DFT results

FrUZrTe$_{5}$ [Pmma]; r2SCAN+rVV10; calculated band gap 0.0 eV
Ni$_{4}$RhCu$_{7}$ [P$\bar{1}$]; DFT (r2SCAN); calculated band gap 0.0 eV
Tl2In2Ga2Te9 [P-4]; hybrid DFT (HSE06); calculated band gap 1.4 eV
Cs$_{2}$LaYO$_{4}$ [P2/m]; DFT-LDA; calculated band gap 2.2 eV
AgGa$_{5}$Se$_{8}$ [P$\bar{4}$2m]; hybrid DFT (HSE06); calculated band gap 1.5 eV
Ca2TmNbO6 [Imm2]; hybrid DFT (HSE06) (remark: 4f levels left out); calculated band gap 4.6 eV
gray arsenic [R$\bar{3}$m], uniaxial [11$\bar{2}$0] strain of +4.5%; rVV10; calculated band gap 0.0 eV [measured: unstrained As (grey amorphous): band gap 1.2 eV (300 K)]
Sc4MgC2S [P-6m2]; DFT (r2SCAN); calculated band gap 0.0 eV
Zn16SnP12 [C2/c]; DFT (r2SCAN); calculated band gap 0.3 eV
Ti3MoGa2 [P4/mmm], (110) surface, 4.5 Å film; hybrid DFT (HSE06); calculated band gap 0.0 eV
Rb$_{3}$YSc$_{2}$Te$_{6}$ [C2/m]; hybrid DFT (HSE06); calculated band gap 1.7 eV
VCl2 [C2/m], +4.5% shear strain between [010] and [001]; HISS; calculated band gap 5.4 eV
LaAsSe [Pnma]; hybrid DFT (HSE06); calculated band gap 0.0 eV
C$_{12}$H$_{17}$NO$_{5}$S [P$\bar{1}$]; hybrid DFT (HSE06); calculated band gap 5.0 eV
ordered Cd$_{0.75}$Hg$_{0.25}$S$_{0.5}$Te$_{0.5}$ [P3m1], at p = 6 GPa; DFT (r2SCAN); calculated band gap 0.2 eV
NbNiAl [I4mm]; hybrid DFT (HSE06); calculated band gap 0.0 eV